When Ba1 Ni2 Pd3 (space group P6/mmm) is calculated with HSE06, the calculated VBM–CBM gap is 0.0 eV.
When the MgS/ZnSe heterojunction (substrate: ZnSe(001)) is calculated with HSE06+SOC, the conduction band offset (ZnSe relative to MgS) is -0.574 eV, the valence band offset (MgS relative to ZnSe) is -1.641 eV, the calculated band gap E_g of MgS is 4.539 eV and the calculated band gap E_g of ZnSe is 2.323 eV.
We ran r2SCAN with HSE06 band edges on interstitial Fe in alpha-Si3N4 (space group P31c) (in the growth that favours it most) (remark: further charges may be stable) and found that its energy of defect formation with the Fermi level at the gap centre is 3.23 eV.
We ran r2SCAN on CsCl-type GdAg (space group Pm-3m) and found that its nearest-neighbour bond length d(Gd–Ag) is 3.17 angstrom.